DFT results

[vdW-DF-C09] BaAgPO4 in #112: unit-cell volume = 270.0 Å³, number of atoms in the cell = 14
[mBEEF] LuAsO4 in #88: unit-cell volume = 271.1 Å³, number of atoms in the cell = 24
[SOGGA] SrNiPdSi in P-3m1: cell volume V (8 atoms) = 153.5 Å³
[DFT (PBEsol)] AlBAs2 in P-4m2: cell volume V = 143.0 Å³, number of atoms in the cell = 8, volume per atom = 17.88 Å³
[DFT (PBE)] B2 AgZn: cell volume V = 32.27 Å³, number of formula units Z = 1, volume per atom = 16.14 Å³
[r2SCAN meta-GGA] vacancy-ordered double perovskite Cs2SnCl6: unit-cell volume (36 atoms) = 1143 Å³
[optB88-vdW] Pb5C2Ge2Sn in #160: volume of the conventional unit cell (hexagonal axes) = 837.7 Å³, number of formula units Z = 3, volume per atom = 27.92 Å³
[DFT (PBEsol)] AuAg4In in #156: cell volume = 106.1 Å³, number of atoms in the cell = 6, volume per atom = 17.68 Å³
[HSE06 hybrid DFT] Ti2W2CN in #44: volume of the unit cell (Z = 2) = 145.4 Å³, volume per atom = 12.12 Å³
[r²SCANh] Mg2ScNbO6 in R3: cell volume (hexagonal axes) = 326.7 Å³, number of atoms in the cell = 30, volume per atom = 10.89 Å³
[r²SCAN+U] NiRhBO5 in #2: volume of the unit cell (16 atoms) = 150.6 Å³
[SevenNet-l3i5 (machine-learned potential)] TiIrCoNi in #47: volume of the conventional unit cell = 51.14 Å³, number of formula units Z = 1